Simulation summary

Task: estimate the r2SCAN+rVV10 shifted to the HSE06 gap result for monoclinic K3NdSm2Te6 (space group C2/m) (remark: 4f levels left out).
Answer: calculated onset above band gap 0.83 eV, onset of direct absorption at 10 per μm 2.81 eV, direct absorption at 589 nm 0.00 per μm and efficiency of an ideal solar cell 0.5 μm thick by direct absorption 5.9 %

Q: What does HSE06 with r2SCAN's spin-orbit shift give for a MoSTe/ZrSe2 van der Waals heterostructure (remark: unreliable, as it has next to no gap)?
A: The calculated lower sheet's gap is 1.08 eV and the calculated upper sheet's gap is 1.49 eV.